NaTa3N5 (Cmcm) | PBEsol+DMFT at 600 K, paramagnetic | mass enhancement by DMFT: 1.07 | electronic heat capacity coefficient γ by DMFT, per formula unit: 6.0 mJ/(mol K²) | instantaneous local moment by DMFT: 1.462 μB | lasting local moment by DMFT: 0.09 μB | paramagnet's gap by DMFT: 0.0 eV